First-principles data

We ran r2SCAN on CaTa2Ru3 (#123) and found that its quadrupole coupling size (Ta) is 313 MHz and its highest NQR line (Ta) is 67.1 MHz. When NaMoTl2F6 (#225) (+2% biaxial strain parallel to (111)) is calculated with DD-r2SCANH, the largest spin moment on one atom is 2.026 μB. We ran r2SCAN on Pd8Zn2Pb (#12) and found that its density of states within about 0.4 eV of the Fermi level is 0.470 states/eV per atom. When C14H17IO3 (#2) is calculated with r2SCAN+rVV10, the electrons per atom (filled shells, C 2p) is 2.8, the band centre from the valence band top (filled shells, C 2p) is -4.70 eV, the electrons per atom (filled shells, H 1s) is 0.7, the band centre from the valence band top (filled shells, H 1s) is -4.98 eV, the electrons per atom (filled shells, O 2p) is 4.3 and the band centre from the valence band top (filled shells, O 2p) is -4.22 eV. We ran r2SCAN on CaSn (#139) and found that its width of hyperbolic range is 0.00 eV and its mean interband ε2 from 800 to 2500 nm is 19. When Ti2AlC MAX phase (+1.5% biaxial strain parallel to (10-10)) is calculated with PBEsol+DMFT, the largest lasting moment of a d shell in the paramagnet is 0.049 μB, the largest instantaneous moment of a d shell is 1.552 μB and the mass enhancement of the quasiparticles is 1.107. We ran HSE06 on Tl2VTe3O12 (R-3m) and found that its sizes of the largest moments within atomic spheres (V) is 0.77 μB. When ordered K0.5Na1.5USe3 (#12) is calculated with HSE06, the calculated band gap is 2.42 eV. When BaSrDySbO6 (#216) is calculated with r2SCAN with the gap of HSE06, with independent particles, the film's extinction coefficient k at 193 nm is 0.09 and the film's refractive index n at 193 nm is 2.48. We ran r2SCAN+rVV10 on the BiFeO3(11-20)/Cu3TaS4(110) interface and found that its shortest distance across is 1.94 Å and its interface dipole is 0.17 eV. When electrons in the conduction band of PrPt3B (#99) is calculated with r2SCAN + spin-orbit coupling (remark: The undoped crystal's own electrons and holes change the coefficient by 10 μV/K or more up to 10²⁰ per cm³ at 300 K, up to 10²¹ at 600 K and up to 10²¹ at 900 K, and the second set's often at heavier doping and lower temperature too. Those values hang on the overlap, and on giving electrons and holes the same relaxation time. r2SCAN can close a real gap. In the DFT code and without spin-orbit coupling, HSE06 gives these bands no gap), the Seebeck coefficient at 600 K (doping 1e+18 per cm³) is -4 μV/K, the Seebeck coefficient at 600 K (doping 1e+19 per cm³) is -4 μV/K, the Seebeck coefficient at 600 K (doping 1e+20 per cm³) is -4 μV/K and the Seebeck coefficient at 600 K (doping 1e+21 per cm³) is -6 μV/K. We ran r2SCAN on Cu2Au2Sn (P4/mbm) and found that its electrons per atom (filled shells, Cu 3d) is 9.8, its band centre from the Fermi level (filled shells, Cu 3d) is -2.53 eV, its electrons per atom (filled shells, Au 5d) is 9.7, its band centre from the Fermi level (filled shells, Au 5d) is -4.97 eV, its electrons per atom (filled shells, Sn 5s) is 1.6 and its band centre from the Fermi level (filled shells, Sn 5s) is -7.20 eV.